Computed values

formula	space group	case	method	remark	result	expt.
La2PtZn7	P-4m2	-	DFT (r2SCAN)	-	C_abs/V of a small sphere in water (400–700 nm) 24 μm²/μm³; C_abs/V of a small sphere in water (700–1350 nm) 4.4 μm²/μm³	-
BaAu2SiSe4	I222	-	r²SCAN+rVV10 shifted to the HSE06 gap	-	long-wavelength index of refraction 2.66; electronic contribution to the dielectric constant 7.06; index of refraction n for 589 nm light 2.91; birefringence Δn at long wavelengths 0.193; birefringence at 589 nm 0.248; absorption threshold for vertical transitions at α = 1 μm⁻¹ 2.51 eV	-
C17H16ClNO	P2_1	-	r²SCAN+rVV10	-	NN H–N separation 1.02 Å; NN C–H separation 1.08 Å; NN C–O separation 1.24 Å; shortest C–C distance 1.34 Å; NN C–Cl separation 1.74 Å	-
RuTeSe	P2_13	-	phonons at Γ and the response to a field (r²SCAN)	-	static dielectric constant εs (AMSET input) 21.9; effective phonon energy for polar optical scattering 32 meV	-
PdSe2 (palladium diselenide)	Pa-3	lead incorporated on the palladium sublattice, 1 in 8	MS2	-	D(E) averaged from about 0.4 eV below to about 0.4 eV above EF 0.542 states/eV per atom	-
β-tantalum	P4_2/mnm	-	linear response in r²SCAN	-	λe-ph 0.65	Ta (Im-3m): electron–phonon coupling constant = 0.65 (empirical value)
amorphous Zr66.7Co16.6Fe16.6 (at.%)	-	-	DFT (r2SCAN)	a learned potential made the glass	density ρ 7.00 g/cm³	-
LiGaBr4 (lithium tetrabromogallate)	P2_1/c	-	hybrid DFT (HSE06)	-	electronic contribution to the dielectric constant 3.20; refractive index 1.79; birefringence δ 0.057; electronic zero-frequency reflectivity R(0) 0.080; electronic polarizability 16.9 Å³ per formula unit	-
Sc3Nb3Ru10B4	Amm2	-	DFT (r2SCAN)	-	average net Bader charge per Sc atom 1.61 e; average net Bader charge per Nb atom 1.24 e; average net Bader charge per Ru atom -0.73 e; average net Bader charge per B atom -0.31 e	-
Mn2Co3Zn3	Pmmm	-	r²SCAN+SOC	-	spin contribution to the magnetization 1.36 T	-
RbNa2SbS4	I-42m	-	r²SCAN+rVV10	-	NN Sb–S separation 2.34 Å; NN Na–S separation 2.76 Å; NN Rb–S separation 3.44 Å	-
Se2S	C2	-	r²SCAN and r²SCAN+rVV10	signs depend on the cell's orientation	electro-optic tensor element r61 13.3 pm/V; electro-optic tensor element r12 11.5 pm/V; electro-optic tensor element r22 -3.71 pm/V; electro-optic tensor element r43 2.85 pm/V; electro-optic tensor element r63 2.40 pm/V; electro-optic tensor element r32 1.30 pm/V	-
PbFCl-type NdSeF	-	at 300 K	DFT (r2SCAN)	-	lattice thermal conductivity 4.5 W m⁻¹ K⁻¹; isotope-pure lattice thermal conductivity (LTC) 4.5 W m⁻¹ K⁻¹; lattice thermal conductivity of a polycrystal with 100 nm grains 3.4 W m⁻¹ K⁻¹; lattice heat diffusivity 2.2 mm²/s; volumetric heat capacity at constant volume 1.99 MJ/(m³ K); heat-capacity-weighted phonon–phonon linewidth in per cent of frequency 2.3	-
Y4Sc3	R-3	-	DFT (r2SCAN)	-	number of 4d electrons per yttrium atom in filled states 2.2; occupied Y 4d band center relative to the Fermi level -0.93 eV; number of 3d electrons per scandium atom in filled states 1.7; occupied Sc 3d band center relative to the Fermi level -0.80 eV	-
Bi2PdO4	P4/ncc	(110) facet, terminated by half a plane of Bi over 2 O	DFT (r2SCAN)	-	surface formation energy 0.65 J m⁻²	-
Cu2InGaSe2Te2	C2	(100) surface, 14.7 Å film	HISS+SOC	-	calculated Eg^dir 1.880 eV	-